| Crystal | Symmetry | System | Theory | Remark | Barrier to splitting gaseous N2 in RPBE [eV] | Barrier to splitting adsorbed N2 in RPBE [eV] | Transition-state energy for splitting N2 in RPBE [eV] | Energy of N2's fragments side by side in RPBE [eV] |
|---|---|---|---|---|---|---|---|---|
| CaPdAl$_2$ | No. 63 | (0 1 0) slab | RPBE | on (010), nearest to Al | 0.85 | 1.02 | 0.85 | 0.30 |